1. InGeGaTe3 (C2): r2SCAN+rVV10 density of states within about 0.4 eV of the Fermi energy 0.367 states/eV per atom
2. Sc2Se3 (#70), selenium monovacancy (VSe), site 16e at 0.37 0.12 0.12: DD-RSH-CAM (remark: further charges may be stable) (+1/+2) defect level above the top of the valence band 1.65 eV, (+1/+2) defect level below the bottom of the conduction band 0.06 eV, (0/+1) defect level above the top of the valence band 1.70 eV, (0/+1) defect level below the bottom of the conduction band 0.02 eV
3. Fe2GeS4 (Pnma): r²SCAN E_above_hull 42 meV per atom, cohesive energy 4.03 eV atom⁻¹, theoretical density 3.96 g/cm³
4. Au2Ti4N3 (#164): r²SCAN (remark: with spin-orbit coupling) formation energy with respect to competing phases 43 meV per atom
5. GaCrTeO6 (#102): r2SCAN+U and HSE06 C11 288 GPa, C12 185 GPa, C13 144 GPa, C33 473 GPa, C44 122 GPa, C66 211 GPa
6. InPS4 (#82): r²SCAN principal EFG component Vzz at the S site 17.1 ×10²¹ V/m², S quadrupolar asymmetry parameter ηQ 0.91, magnitude of CQ(S) 28.7 MHz, highest-frequency S NQR line 16.2 MHz
7. RbSnS3 (#2): r2SCAN+rVV10 formation energy -0.84 eV atom⁻¹
8. BaGeAsP (I212121): DFT-LDA (remark: doubtful: it includes the strain energy of another functional's geometry) mixing enthalpy with respect to I-42d BaGeP2 and I-42d BaGeAs2 5.889 meV per atom